Simulation summary

MgPd3Pt2 (P-3m1) by DFT (PBEsol) → unit-cell volume 90.01 Å³, number of atoms in the cell 6
C8H6N2O2Te4 (P-1) by r2SCAN+D3(BJ) → unit-cell volume 319.6 Å³, number of atoms in the cell 22
TlSrLiCl6 (P312) by DFT (PBEsol) → volume of the unit cell 237.0 Å³, number of atoms in the cell 9, volume per atom 26.33 Å³
InSbSeTe2 (R3m) by r2SCAN+D3(BJ) → cell volume (hexagonal axes) 452.1 Å³, number of formula units Z 3
gold (Au) (Fm-3m) by DFT-LDA → unit-cell volume (4 atoms) 66.70 Å³
NiAs-type CuSn by DFT (PBEsol) → unit-cell volume (Z = 2) 73.17 Å³
Al4Cu2Ru (Cmmm) by BEEF-vdW → conventional cell volume (14 atoms) 206.5 Å³, volume per atom 14.75 Å³
Ta5Ge3 (P63/mcm) by PET-OMat-S (machine-learned potential) → cell volume V (Z = 2) 270.7 Å³
RhZr (Pnma) by DFT (r2SCAN) → unit cell volume (Z = 4) 144.7 Å³, volume per atom 18.09 Å³
AlCoTi2 (I4/mmm) by DFT (PBEsol) → conventional cell volume (Z = 4) 224.1 Å³
Cs2K2TeO5 (P42/mnm) by DFT (r2SCAN) → conventional cell volume (Z = 4) 810.8 Å³
BeMgO2 (I-42d) by hybrid DFT (HSE06) → volume of the unit cell (16 atoms) 144.0 Å³, volume per atom 9.003 Å³